At the HSE06 level, monoclinic LiCrGeTe3 [P21/m, #11] shows a calculated E_g^dir of 0.96 eV and a calculated E_g (with SOC) of 0.61 eV.

According to r²SCAN, orthorhombic Pd2Cu2Ag3 [Cmmm, #65] has a free-carrier plasma energy without interband screening of 6.28 eV, a minimum principal-axis bare plasma energy ħω_p,min of 5.89 eV, a plasmonic quality factor −ε_1/ε_2 at 633 nm of 0.62, a solar energy absorption of an opaque layer of 31 %, a T_vis of a 10 nm film of 31 % and a width of the photon-energy range with hyperbolic dispersion of 0.00 eV.